According to BEEF-vdW, Li₂Ca₆NiCu₃As₆ [P6̄2m, hexagonal] has a total spin moment per formula unit of 0.00 μB.
At the r2SCAN+rVV10 level, Ga₂AlSbSe₃ [Cm, monoclinic] shows a total spin moment per formula unit of 0.00 μB.
At the r2SCANh level, Mg₂ZnNiO₄ [Cmmm, orthorhombic] (remark: not the ground state) shows a total spin moment per formula unit of 2.0 μB.
At the r2SCAN+D4 level, La3AlC3 [Pnma] shows a total spin moment per formula unit of 0.00 μB.
According to DFT-r2SCAN, Lu₃FeO₆ [Cmc2₁, orthorhombic] (remark: another spin order may be lower) has a total spin moment per formula unit of 5.0 μB.
According to DFT-PBE, CsHoSe₂ [P6₃/mmc, hexagonal] (remark: 4f moments left out) has a total spin moment per formula unit of 0.00 μB.
At the DFT-r2SCAN level, BaSrTh₂O₆ [R32, rhombohedral] shows a total spin moment per formula unit of 0.00 μB.
According to DFT-r2SCAN, GaTi₈N₄ [I4/m, tetragonal] has a total spin moment per formula unit of 0.00 μB.
According to DFT-r2SCAN, Ta₃V₂Os₃ [C2, monoclinic] has a total spin moment per formula unit of 0.00 μB.
At the HSE12s level, LaCrF₆ [Fm3̄m, cubic] (remark: other calculations of this phase find no net moment) shows a total spin moment per formula unit of 3.00 μB.
According to DFT-r2SCAN, Sr₂CrGeO₆ [Fm3̄m, cubic] has a total spin moment per formula unit of 2.0 μB.
At the r2SCAN+U level, GeMo₃₁O₄₇N [P1, triclinic] shows a total spin moment per formula unit of 1.00 μB.
At the PBEsol+SOC level, AuMnSb [P4/nmm, tetragonal] (remark: not the ground state) shows a total spin moment per formula unit of 3.13 μB.
At the DFT-r2SCAN level, Cs3TlPb4 [Cmcm] shows a total spin moment per formula unit of 0.00 μB.
According to r2SCAN+rVV10, Y₆CN₂ [C2/m, monoclinic] has a total spin moment per formula unit of 0.00 μB.
At the HSEsol level, Ag₂CdSnTe₄ [I4̄, tetragonal] shows a total spin moment per formula unit of 0.00 μB.
According to DFT-r2SCAN, Ba₅Ti₂Re₂O₁₃ [Cmcm, orthorhombic] has a total spin moment per formula unit of 0.00 μB.
At the DFT-r2SCAN level, HfTiP [Pnma, orthorhombic] (remark: the magnetic order is undecided) shows a total spin moment per formula unit of 0.20 μB.
At the r2SCAN+rVV10 level, rhombohedral antimony triselenide [R3̄m, rhombohedral] shows a total spin moment per formula unit of 0.00 μB.
According to DFT (LDA), FePdNi₂B₂ [Fmm2, orthorhombic] (remark: another spin order may be lower) has a total spin moment per formula unit of 2.05 μB.
At the DFT-PBE level, monoclinic gadolinia shows a total spin moment per formula unit of 0.00 μB.
According to DFT-r2SCAN, BaCa₂MnPHF₄ [R3̄m, rhombohedral] has a total spin moment per formula unit of 0.00 μB.
At the r2SCAN+rVV10 level, MnC4H2N8·6H2O [P-1] (remark: the magnetic order is undecided) shows a total spin moment per formula unit of 5.00 μB.
At the MVS level, DyNi₂Si₂ [I4/mmm, tetragonal] (remark: other calculations of this phase find no net moment) shows a total spin moment per formula unit of 5.05 μB.